First-principles data

DFT (PBE) predicts that AlNiRuTi in #99 has a cell volume V (Z = 1) of 54.28 Å³ and a volume per atom of 13.57 Å³. r2SCAN meta-GGA predicts that GaCu₂Mn in #123 (remark: not the ground state) has a cell volume V (Z = 1) of 52.27 Å³. DFT-LDA predicts that SrHfMn2Ga10 in Pmmm has a cell volume V (Z = 1) of 229.9 Å³. AM05 gives Sb₃As in #160 a cell volume V (hexagonal axes, Z = 3) of 340.1 Å³ and a volume per atom of 28.34 Å³.